Calculated properties

At the DFT (r2SCAN) level, ZrPd2Ag in #59 shows a field gradient Vzz (Zr) of 4.53 ×10²¹ V/m², a field gradient's asymmetry (Zr) of 0.05, a quadrupole coupling size (Zr) of 19.3 MHz, a highest NQR line (Zr) of 5.79 MHz, a field gradient Vzz (Pd) of -1.84 ×10²¹ V/m² and a field gradient's asymmetry (Pd) of 0.24.

According to DFT (r2SCAN), CaGaSn2 in #139 has a unscreened plasma energy of free electrons of 7.01 eV, a least unscreened plasma energy over polarisations of 6.36 eV, a lowest plasmon of 13.13 eV, a plasmonic quality −ε1/ε2 at 633 nm of 0.40, a sunlight absorbed by an opaque piece of 25 % and a daylight through a 10 nm film of 12 %.

According to r2SCAN with HSE06 band edges, Ti on Ga's site in β-Ga2O3 in C2/m (site 4i at 0.34 0 0.19) (remark: further charges may be stable) has a unpaired electrons (charge +1) of 0.00 and a unpaired electrons (charge 0) of 1.

According to r2SCAN with spin–orbit coupling, electron carriers in Mg7Si8O22(O2) in #12 (remark: The electrons are so heavy that they may hop rather than move in bands, which the calculation assumes) has a Seebeck coefficient at 300 K (doping 1e+18 per cm³) of -685 μV/K, a Seebeck coefficient at 300 K (doping 1e+19 per cm³) of -486 μV/K, a Seebeck coefficient at 300 K (doping 1e+20 per cm³) of -287 μV/K and a Seebeck coefficient at 300 K (doping 1e+21 per cm³) of -72 μV/K.

At the DFT (r2SCAN) level, Ca5Al2P6 in #55 shows an electron effective mass of 0.47 m_e.

At the r2SCAN+SOC level, the (100) surface of HfPt7 in I4/mmm (3.9 Å film) shows a density of states within about 0.2 eV of the Fermi level of 1.065 states/eV per atom.

According to r2SCAN+U, InVF3 in Pm-3m has a calculated band gap of 1.43 eV.

At the PET-MAD-S 1.6 (machine-learned potential) level, ZnInAsS in #160 (remark: without LO-TO splitting) shows a highest zone-center phonon of 280 cm-1.

According to r2SCAN+D3(BJ), Al5P3As2 in C2 (remark: doubtful) has an electron effective mass of 0.32 m_e.

At the DFT (PBEsol) level, an iodine atom occupying a sulfur lattice site in IrSF in #160 (1/16 substitution) (remark: doubtful: it includes the strain energy of another functional's geometry) shows a substitution energy of 2.97 eV.

According to HISS, a (110)-oriented LaCN2F surface in #11 (9.4 Å thick layer) has a surface electron affinity of 1.60 eV.

According to hybrid DFT (HSE06), Ba2RhN2 in #139 has a calculated least direct gap of 0.78 eV.

At the r2SCAN shifted to the HSE06 gap level, ordered Mg0.5Zn0.5S in #160 shows an onset of direct absorption at 1 per μm of 3.67 eV, a calculated onset above band gap of 0.03 eV, an onset of direct absorption at 10 per μm of 4.58 eV, a direct absorption at 589 nm of 0.00 per μm and an efficiency of an ideal solar cell 0.5 μm thick by direct absorption of 0.6 %.

At the hybrid DFT (HSE06) level, K3Hg2Cl2F5 in #139 shows a calculated least direct gap of 4.10 eV, a calculated band gap with spin-orbit coupling of 2.93 eV and a calculated least direct gap with spin-orbit coupling of 4.03 eV.

At the r2SCAN+SOC level, a lithium atom occupying a silicon lattice site in Ta2Si in #140 (1/8 substitution) shows a substitution energy of 2.78 eV.

According to hybrid DFT (HSE06), a (31-1)-oriented La2N2Se surface in #15 (top layer N, then La, from the bulk band edges) has a surface ionization energy of 3.14 eV.